PET-MAD-S 1.6 (machine-learned potential) run on YPd2Sn (space group No. 225) finished: unit cell volume (Z = 4) = 308.2 Å³, volume per atom = 19.26 Å³
DFT (r2SCAN) run on ordered Na1.5Li0.5ZrSe3 (space group No. 12) finished: unit cell volume = 557.8 Å³, number of atoms in the cell = 24
DFT (r2SCAN) run on Na2TiO2 (space group No. 164) finished: unit cell volume (5 atoms) = 69.75 Å³, volume per atom = 13.95 Å³
DFT-PBEsol run on LaAsTe (space group No. 129) finished: unit cell volume (Z = 2) = 163.3 Å³
DFT (LDA) run on RaZrO3 (space group Pm-3m) finished: unit cell volume = 73.64 Å³, number of formula units Z = 1
PET-MAD-S 1.6 (machine-learned potential) run on GeSc2Se2Te2 (space group No. 44) finished: unit cell volume = 373.0 Å³, number of formula units Z = 2
r²SCAN+D3(BJ) run on SnAu2H8 (space group P-1) finished: unit cell volume = 122.5 Å³, number of atoms in the cell = 11, volume per atom = 11.14 Å³
r²SCAN+D3(BJ) run on ordered Al0.25In0.5Ga0.25N (space group No. 111) finished: unit cell volume (8 atoms) = 103.8 Å³
PBE+D3(BJ) run on Nb3MoS8 (space group No. 160) finished: unit cell volume (hexagonal axes, 36 atoms) = 649.6 Å³, volume per atom = 18.04 Å³
DFT (r2SCAN) run on Rb3Y3Se4S2 (space group Cmcm) finished: unit cell volume (Z = 4) = 1417 Å³
PET-OMat-S (machine-learned potential) run on HgScAu (space group No. 189) finished: unit cell volume (Z = 3) = 185.1 Å³, volume per atom = 20.57 Å³
SevenNet-0 (machine-learned potential) run on SrZn2P2 (space group No. 164) finished: unit cell volume (Z = 1) = 104.7 Å³
MACE-MPA-0 (machine-learned potential) run on Ag2CdZrO4 (space group No. 82) finished: unit cell volume (Z = 2) = 276.8 Å³
WC run on Zr4InSiN2 (space group No. 187) finished: unit cell volume (Z = 1) = 130.0 Å³, volume per atom = 16.25 Å³
DFT (r2SCAN) run on HfBi (space group No. 63) finished: unit cell volume (Z = 12) = 591.1 Å³
DFT (r2SCAN) run on CdZn2SSe2 (space group Imm2) finished: unit cell volume (Z = 2) = 281.9 Å³
PET-OMATPES (a learned potential that was trained on r²SCAN), at its own relaxed structure and not DFT's run on orthorhombic silicon(IV) sulfide finished: unit cell volume (12 atoms) = 318.5 Å³, volume per atom = 26.54 Å³
DFT (r2SCAN) run on CuRhO2 (space group No. 194) finished: unit cell volume (Z = 2) = 94.08 Å³
DFT (r2SCAN) run on Li2PdSiO4 (space group P4/nmm) finished: unit cell volume (16 atoms) = 184.5 Å³
hybrid DFT (HSE06) run on anti-ThCr2Si2-type Gd2BiO2 finished: unit cell volume (Z = 2) = 209.2 Å³
DFT (r2SCAN) run on Zr2Ag2Tl3Sn (space group No. 69) finished: unit cell volume = 693.4 Å³, number of atoms in the cell = 32
DFT-PBEsol run on α-sodium tetrahydridoborate (space group No. 216) finished: unit cell volume = 216.4 Å³, number of atoms in the cell = 24
SevenNet-0+D3(BJ) (machine-learned potential) run on RbNaCdTe2 (space group No. 119) finished: unit cell volume = 330.0 Å³, number of formula units Z = 2
r²SCAN+rVV10 run on Rb2La3AsS4 (space group No. 166) finished: unit cell volume (hexagonal axes, 30 atoms) = 906.6 Å³
DFT (r2SCAN) run on WSnF5 (space group No. 15) finished: unit cell volume (28 atoms) = 425.7 Å³
DFT (r2SCAN) run on MoPd7 (space group No. 123) finished: unit cell volume (8 atoms) = 118.8 Å³
r²SCAN+rVV10 run on Nb5S4 (space group I4/m) finished: unit cell volume = 308.2 Å³, number of atoms in the cell = 18
r²SCAN+rVV10 run on BeICl (space group No. 12) finished: unit cell volume = 344.4 Å³, number of formula units Z = 4
DFT (r2SCAN) run on Ti4AlSi3 (space group Pm) finished: unit cell volume = 122.2 Å³, number of formula units Z = 1
r²SCAN+D4 run on Cs3AsS3 (space group No. 160) finished: unit cell volume (hexagonal axes, Z = 3) = 731.7 Å³
PET-OMAD-S (machine-learned potential) run on TiPd2Al (space group No. 194) finished: unit cell volume = 124.4 Å³, number of formula units Z = 2
DFT-PBEsol run on Ti3Fe2In (space group No. 123) finished: unit cell volume = 86.96 Å³, number of formula units Z = 1